Simulation summary

Cs$_{3}$Ba$_{2}$NpS$_{6}$ in C2/m / r2SCAN+rVV10 / mean Cs Bader volume 39.0 Å³ / mean Ba Bader volume 27.9 Å³ / mean Np Bader volume 18.5 Å³ / mean S Bader volume 35.0 Å³
Y$_{3}$In$_{3}$ZrSe$_{8}$ in R$\bar{3}$m / HSE06 + SOC / intrinsic Seebeck coefficient at 300 K 400 uV/K / intrinsic Seebeck coefficient at 600 K 226 uV/K / intrinsic Seebeck coefficient at 900 K 171 uV/K
magnesium molybdate in C2/c, nanosheet, N = 2 layers / MGGAC / VBM depth below vacuum 8.7 eV
BaRuO$_{4}$ in P2$_{1}$/c / r2SCAN / bulk modulus B 49 GPa
NaFeInF$_{6}$ in P4$_{2}$nm / r2SCAN+U / shortest Fe–F bond length 2.04 Å / shortest In–F bond length 2.07 Å / shortest Na–F bond length 2.19 Å
Ni$_{6}$Cu$_{5}$Si in Cmmm / r2SCAN / imaginary part of the dielectric constant due to interband transitions at 0.5 eV 70 / imaginary part of the dielectric constant due to interband transitions at 0.75 eV 55 / imaginary part of the dielectric constant due to interband transitions at 1 eV 49 / imaginary part of the dielectric constant due to interband transitions at 1.25 eV 38 / imaginary part of the dielectric constant due to interband transitions at 1.5 eV 27 / imaginary part of the dielectric constant due to interband transitions at 2 eV 17
MgPSeS$_{2}$ in C2/m / r2SCAN+rVV10 and r2SCAN / electron–LO-phonon coupling constant α$_{e}$ 0.915 / polaronic binding energy of a conduction electron 38 meV / polaron-renormalized electron effective mass 0.74 mₑ / Fröhlich α (holes) 1.12 / binding energy E$_{pol}$ of a hole polaron 47 meV / polaron effective mass m$_{p}$* (holes) 1.2 mₑ
ZrB$_{2}$(0001)/6H SiC(0001)B interface / r2SCAN+rVV10 / shortest film–substrate distance 2.44 Å / interfacial dipole shift -0.25 eV
CaPS$_{3}$ in C2/m, nanosheet, number of layers: 1 / rev-vdW-DF2 / cleaving energy 0.2 J/m2
YSn$_{3}$ in Cmcm / r2SCAN / electron occupation of the 4d subshell per yttrium atom 2.2 / yttrium 4d band centre (filled states only, Fermi level at zero) -2.21 eV / electron occupation of the 5s subshell per tin atom 1.4 / tin 5s band centre (filled states only, Fermi level at zero) -7.21 eV / electron occupation of the 5p subshell per tin atom 2.6 / tin 5p band centre (filled states only, Fermi level at zero) -2.74 eV
CH$_{3}$N$_{3}$O$_{2}$Se in P$\bar{1}$, using the CH$_{3}$N$_{3}$O$_{2}$S cell parameters / r2SCAN+D3(BJ) / mean NN distance 1.266 Å / average of the 2 shortest interatomic distances from the Se site 1.611 Å
ScAl$_{3}$(100)/HfN(100) interface / r2SCAN+rVV10 / separation work 1.95 J/m2 / shortest film–substrate distance 2.52 Å / contact potential across the interface 2.24 eV
ScZr2 in C2/c / r2SCAN / orbital-resolved DOS at E$_{F}$ for Sc 3d (eV⁻¹ per Sc atom) 0.85 / orbital-resolved DOS at E$_{F}$ for Zr 4d (eV⁻¹ per Zr atom) 0.81
R-3m RbNdSe2(10-11) on F-43m GaAs(110) / r2SCAN+rVV10 / separation work 0.241 J/m2 / shortest film–substrate distance 2.56 Å / interfacial dipole shift -1.26 eV
TiP$_{2}$S$_{6}$ in Fdd2 / r2SCAN and r2SCAN+rVV10 (remark: signs depend on the cell's orientation) / linear EO (Pockels) coefficient r$_{23}$ 9.17 pm/V / linear EO (Pockels) coefficient r$_{33}$ -8.52 pm/V / linear EO (Pockels) coefficient r$_{42}$ 6.60 pm/V / linear EO (Pockels) coefficient r$_{13}$ 4.91 pm/V / linear EO (Pockels) coefficient r$_{51}$ 1.76 pm/V
zircon-type hafnium orthosilicate, shear strain of +3% between the [110] and [001] directions / HSE06+BSE / binding energy E$_{b}$ of the lowest-energy direct exciton 0.985 eV / excitation energy of the lowest-lying bright excitonic state 6.178 eV / n at 589 nm including e–h interaction 2.025